Calculated properties

[r2SCAN+rVV10] non-crystalline Si-Al-Ge-O (cation ratio Si:Al:Ge = 54:28:18) (remark: a learned potential made the glass): electronic dielectric constant = 2.37, static dielectric constant = 4.94
[r2SCAN+rVV10] amorphous Hf55Nb45 oxide (remark: a learned potential made the glass): electronic dielectric constant = 4.58, static dielectric constant = 23.7
[r2SCAN+rVV10] amorphous Si51Al34La15 oxynitride with 39% N (remark: a learned potential made the glass): electronic dielectric constant = 3.47, static dielectric constant = 10.5
[r2SCAN+rVV10] amorphous Hf42Al25La21Zr12 oxide (remark: a learned potential made the glass): electronic dielectric constant = 4.02, static dielectric constant = 18.8